Fr3La(AsO4)2 [#164] | r²SCAN shifted to the HSE06 gap | refractive index at 589 nm (across c) 1.77 | refractive index at 589 nm (along c) 1.76
C4N4S3 [#60] | r²SCAN+rVV10 shifted to the HSE06 gap | refractive index at 589 nm (along a) 1.88 | refractive index at 589 nm (along b) 2.68 | refractive index at 589 nm (along c) 2.31
C12H12Cl4N2Pd [#2] | r²SCAN+rVV10 shifted to the HSE06 gap | refractive index at 589 nm (at 22° from a) 1.79 | refractive index at 589 nm (at 36° from c) 2.18 | refractive index at 589 nm (at 35° from b) 2.51
LiAgCu2O2 (lithium silver copper oxide) [#72] | r²SCAN shifted to the HSE06 gap | refractive index at 589 nm (along a) 2.76 | refractive index at 589 nm (along b) 2.75 | refractive index at 589 nm (along c) 3.02
Tl2Ba3PuO9 (thallium barium plutonium oxide) [#164] | r²SCAN shifted to the HSE06 gap | refractive index at 589 nm (across c) 2.48 | refractive index at 589 nm (along c) 2.42
beta-CsSb | r²SCAN+rVV10 shifted to the HSE06 gap | refractive index at 589 nm (nearly perpendicular to the bc plane) 2.98 | refractive index at 589 nm (at 6° from c) 3.08 | refractive index at 589 nm (along b) 3.69
CsK2TcBr8 (cesium potassium technetium bromide) [#10] | r²SCAN+rVV10 shifted to the HSE06 gap | refractive index at 589 nm (along a) 0.05 | refractive index at 589 nm (perpendicular to the ab plane) 2.14 | refractive index at 589 nm (along b) 2.21
HfVO4 (hafnium vanadium oxide) [#109] | r²SCAN+U shifted to the HSE06 gap | refractive index at 589 nm (across c) 2.44 | refractive index at 589 nm (along c) 2.38
BaCe(CO3)2F [#166] | r²SCAN+U shifted to the HSE06 gap | refractive index at 589 nm (across c) 1.73 | refractive index at 589 nm (along c) 1.60; vs experimental value: refractive index 1.768 (huanghoite, at 589 nm, in the basal plane), refractive index 1.603 (huanghoite, at 589 nm, along c)
CaSnB2S6 [#148] | r²SCAN shifted to the HSE06 gap | refractive index at 589 nm (across c) 3.19 | refractive index at 589 nm (along c) 2.33
FrMgAlF6 (francium magnesium aluminum fluoride) [#74] | r²SCAN shifted to the HSE06 gap + SOC | refractive index at 589 nm (along a) 1.48 | refractive index at 589 nm (along b) 1.47 | refractive index at 589 nm (along c) 1.47
TcI2F2 [Immm] | r²SCAN+rVV10 shifted to the HSE06 gap | refractive index at 589 nm (along a) 3.32 | refractive index at 589 nm (along b) 2.17 | refractive index at 589 nm (along c) 2.78